DFT results

Crystal	Space group	Theory	Result
cubic ZrIr4Al	F-43m	DFT (LDA)	cell volume V 379.4 Å³; number of atoms in the cell 24
hexagonal Rh4SbTe3	P63/mmc	DFT (r2SCAN)	cell volume V (Z = 2) 316.2 Å³; volume per atom 19.76 Å³